First-principles data

* Ti4MoPd3 [P4/mmm, tetragonal]: r2SCAN meta-GGA shear modulus 33.8 GPa, tensile modulus 94.7 GPa, lateral contraction ratio ν 0.40, density 8.00 g/cm^3, incompressibility K 161 GPa, elastic anisotropy index Aᵁ 0.51
* Mg2OsH6 [Fm-3m]: r2SCAN meta-GGA shear modulus 58.9 GPa, tensile modulus 143 GPa, lateral contraction ratio ν 0.22, density 5.55 g/cm^3, incompressibility K 83.7 GPa, elastic anisotropy index Aᵁ 0.00
* ZrAg3 [Pmmn]: r2SCAN meta-GGA shear modulus 37.6 GPa, tensile modulus 102 GPa, lateral contraction ratio ν 0.36, density 9.43 g/cm^3, incompressibility K 120 GPa, elastic anisotropy index Aᵁ 0.58
* Sr4Pd3P [Pmm2]: r2SCAN meta-GGA shear modulus 21.8 GPa, tensile modulus 55.5 GPa, lateral contraction ratio ν 0.27, density 5.32 g/cm^3, incompressibility K 40.1 GPa, elastic anisotropy index Aᵁ 0.22
* molybdenum tetraphosphide [C2/c, monoclinic]: r2SCAN meta-GGA shear modulus 105 GPa, tensile modulus 254 GPa, lateral contraction ratio ν 0.21, density 4.48 g/cm^3, incompressibility K 141 GPa, elastic anisotropy index Aᵁ 0.67
* RhSeF [C2/m, monoclinic]: r²SCAN+rVV10 shear modulus 23.5 GPa, tensile modulus 60.8 GPa, lateral contraction ratio ν 0.29, density 6.66 g/cm^3, incompressibility K 35.9 GPa, elastic anisotropy index Aᵁ 4.0
* La4ScMg5 [P4/mmm, tetragonal]: r2SCAN meta-GGA shear modulus 20.6 GPa, tensile modulus 52.0 GPa, lateral contraction ratio ν 0.26, density 4.03 g/cm^3, incompressibility K 36.3 GPa, elastic anisotropy index Aᵁ 3.5
* CH10Cl3MnNO2 [P2_1/c, monoclinic]: r²SCAN+U+rVV10 shear modulus 8.9 GPa, tensile modulus 23.4 GPa, lateral contraction ratio ν 0.31, density 1.94 g/cm^3, incompressibility K 19.3 GPa, elastic anisotropy index Aᵁ 0.71
* Sc2TeS [R3m]: r2SCAN meta-GGA shear modulus 55 GPa, tensile modulus 137 GPa
* C13H15NO2 [P-1, triclinic]: r²SCAN+rVV10 shear modulus 5.9 GPa, tensile modulus 15.5 GPa, lateral contraction ratio ν 0.31, density 1.37 g/cm^3, incompressibility K 12.5 GPa, elastic anisotropy index Aᵁ 4.5
* MgCuP [P4/nmm, tetragonal]: r2SCAN meta-GGA shear modulus 49.5 GPa, tensile modulus 128 GPa, lateral contraction ratio ν 0.29, density 4.40 g/cm^3, incompressibility K 99.5 GPa, elastic anisotropy index Aᵁ 1.4
* YBiTe3 [R3m, rhombohedral]: r²SCAN+rVV10 shear modulus 19.5 GPa, tensile modulus 48.2 GPa, lateral contraction ratio ν 0.23, density 6.55 g/cm^3, incompressibility K 29.3 GPa, elastic anisotropy index Aᵁ 0.84 [measured: YBiTe3 (Bi2Te2S type, R-3m): density 6.7 g/cm³ (X-ray density)]